First-principles data

Within hybrid DFT (HSE06), K₃Na₆As₂P (Immm) (+1.5% biaxial strain in the (010) plane) is found to have a lowest zone-center optical phonon frequency (negative if imaginary) of 42.74 cm^-1.
Zr₃Pd₁₂In (P4/mmm) was studied in DFT (r2SCAN), where its ρλ product along the least favorable axis equals 66.4 ×10⁻¹⁶ Ω m².
Sr₁₂Mn₆O₂₃ (P1̄) was studied in r2SCAN+U, where its C24 equals 6.7 GPa, its C25 equals -0.9 GPa, its C26 equals 1.7 GPa, its C34 equals -0.5 GPa, its C35 equals -2.0 GPa and its C36 equals 0.3 GPa.
Mg₃AuGa₃ (C2/m) was studied in DFT (r2SCAN), where its unscreened plasma energy of the conduction electrons equals 5.47 eV, its minimum unscreened plasma energy over polarizations equals 4.06 eV, its lowest-energy plasmon equals 12.82 eV, its localized surface plasmon resonance quality factor −ε1/ε2 at 633 nm equals 0.15, its absorptance averaged over the solar spectrum in the opaque limit equals 30 % and its daylight transmittance of a 10 nm film equals 15 %.
LaV2B2 (I4/mmm) was studied in SCAN, where its computed electronic band gap equals 0.00 eV.
Within DFT (r2SCAN), Fe₂Ni₂Ga (R3̄m) is found to have a free-carrier plasma frequency of 5.93 eV, a √⟨v_F²⟩ of 4.21 ×10⁵ m/s, a λ × ρ0 of 8.62 ×10⁻¹⁶ Ω m², a minimum plasma frequency of 5.60 eV, a largest principal plasma frequency of 6.09 eV and a figure of merit ρλ along the optimal transport axis of 8.56 ×10⁻¹⁶ Ω m².
Sc₄Pd₅Cu (P4/mmm) was studied in DFT (r2SCAN), where its abs. cross section per particle volume (small sphere in water, 400–700 nm) equals 26 μm²/μm³ and its abs. cross section per particle volume (small sphere in water, 700–1350 nm) equals 7.9 μm²/μm³.
Within DFT (r2SCAN), Zr3TiAs2 (Immm) is found to have an electric field gradient Vzz at Ti of -3.40 ×10²¹ V/m², a Ti-site field-gradient asymmetry parameter of 0.33, a magnitude of the Ti quadrupole coupling constant of 20.3 MHz, a frequency of the uppermost Ti NQR line of 4.31 MHz, an electric field gradient Vzz at As of -1.08 ×10²¹ V/m² and an As-site field-gradient asymmetry parameter of 0.16.
Within r2SCAN+rVV10, SnGeTe₂ (R3m) is found to have an E_hull of 63 meV per atom, a cohesion energy of 3.25 eV per atom, a calculated density of 5.94 g/cm^3 and a heat of formation with spin-orbit effects included of -0.105 eV per atom.
Within PBEsol+D3(BJ), Na₂CdI₄ (Cmmm) is found to have an εs of 7.5.
Within DFT (r2SCAN), Zr₆WIr₅ (Immm) is found to have an interband contribution to ε2 at 0.5 eV of 80, an interband contribution to ε2 at 0.75 eV of 51, an interband contribution to ε2 at 1 eV of 36, an interband contribution to ε2 at 1.25 eV of 29, an interband contribution to ε2 at 1.5 eV of 27 and an interband contribution to ε2 at 2 eV of 22.
Within DFT (r2SCAN), MgPt₂Ge (Cmcm) is found to have a C44 of 64.0 GPa, a C55 of 36.2 GPa and a C66 of 54.5 GPa.
Ba₉Sr₄Ca₂ (P3̄m1) was studied in DFT (r2SCAN), where its bulk modulus of elasticity equals 10.1 GPa.
La8GeAs3Te4 (R-3m) was studied in r2SCAN+rVV10, where its energy width ΔE of the hyperbolic window equals 0.00 eV and its average interband ε₂ between 800 and 2500 nm equals 2.3.
BaSr₃Mg (C2/m) was studied in DFT (r2SCAN), where its calculated density equals 2.78 g/cm^3.
Within DFT (r2SCAN), TiMnB₃ (Cmcm) is found to have a cell volume per atom of 8.5 Å³/atom.